C10H10S8 [P-1] | r²SCAN+rVV10 | electron density of states mass: 6.5 m_e | effective density of conduction states at 300 K: 4.1e+20 per cm³ | distance to the next conduction band: 0.00 eV | hole mass: 7.1 m_e | hole density of states mass: 7.7 m_e | effective density of valence states at 300 K: 5.3e+20 per cm³
monoclinic K2AcBiS4 [No. 10] | r²SCAN+rVV10 | electron density of states mass: 0.98 m_e | effective density of conduction states at 300 K: 2.4e+19 per cm³ | distance to the next conduction band: 0.95 eV | hole mass: 1.5 m_e | hole density of states mass: 3.7 m_e | effective density of valence states at 300 K: 1.8e+20 per cm³
tetragonal Li2PbGeSe4 [No. 121] | r²SCAN | electron density of states mass: 2.2 m_e | effective density of conduction states at 300 K: 8.3e+19 per cm³ | distance to the next conduction band: 0.14 eV | hole mass: 0.69 m_e | hole density of states mass: 0.72 m_e | effective density of valence states at 300 K: 1.5e+19 per cm³
tetragonal Sr2MnSi2O7 [No. 113] | r²SCAN+U | electron density of states mass: 0.47 m_e | effective density of conduction states at 300 K: 8e+18 per cm³ | distance to the next conduction band of its spin: 1.73 eV | hole density of states mass: 19 m_e | effective density of valence states at 300 K: 2.1e+21 per cm³ | distance to the next valence band of its spin: 0.36 eV
triclinic C15H11IO4 [No. 2] | r²SCAN+rVV10 | electron density of states mass: 9.6 m_e | effective density of conduction states at 300 K: 7.5e+20 per cm³ | distance to the next conduction band: 0.01 eV | hole mass: 2.6 m_e | hole density of states mass: 3.2 m_e | effective density of valence states at 300 K: 1.4e+20 per cm³
orthorhombic Rb5OIBr2 [No. 71] | r²SCAN+rVV10 | electron density of states mass: 0.38 m_e | effective density of conduction states at 300 K: 5.9e+18 per cm³ | distance to the next conduction band: 1.28 eV | hole mass: 1.4 m_e | hole density of states mass: 6.5 m_e | effective density of valence states at 300 K: 4.1e+20 per cm³
C4H8Cl2CoO2 [C2/c] | r²SCAN+rVV10 | electron density of states mass: 9.0 m_e | effective density of conduction states at 300 K: 6.7e+20 per cm³ | distance to the next conduction band of its spin: 0.04 eV | distance to the conduction bottom of the other spin: 2.99 eV | hole mass: 44 m_e | hole density of states mass: 17 m_e
tetragonal Cu2CrS4 [No. 111] | r²SCAN+rVV10 | electron density of states mass: 3.0 m_e | effective density of conduction states at 300 K: 1.3e+20 per cm³ | distance to the next conduction band: 0.03 eV | hole mass: 0.81 m_e | hole density of states mass: 1.9 m_e | effective density of valence states at 300 K: 6.7e+19 per cm³
Tl2HfI5Br [I4mm] | r²SCAN+rVV10 | electron density of states mass: 1.3 m_e | effective density of conduction states at 300 K: 3.9e+19 per cm³ | distance to the next conduction band: 0.12 eV | hole mass: 0.88 m_e | hole density of states mass: 3.0 m_e | effective density of valence states at 300 K: 1.3e+20 per cm³
tetragonal PaPuGe2O8 [No. 119] | r²SCAN | electron density of states mass: 13 m_e | effective density of conduction states at 300 K: 1.1e+21 per cm³ | distance to the next conduction band of its spin: 0.05 eV | distance to the conduction bottom of the other spin: 0.19 eV | hole mass: 35 m_e | hole density of states mass: 12 m_e
orthorhombic CsCuMgS2 [No. 67] | r²SCAN+rVV10 | electron density of states mass: 0.42 m_e | effective density of conduction states at 300 K: 6.9e+18 per cm³ | distance to the next conduction band: 0.64 eV | hole mass: 1.5 m_e | hole density of states mass: 2.7 m_e | effective density of valence states at 300 K: 1.1e+20 per cm³
rhombohedral KTc(SO4)2 [No. 148] | r²SCAN | electron density of states mass: 6.8 m_e | effective density of conduction states at 300 K: 4.5e+20 per cm³ | distance to the next conduction band of its spin: 0.26 eV | distance to the conduction bottom of the other spin: 1.33 eV | hole mass: 12 m_e | hole density of states mass: 9.0 m_e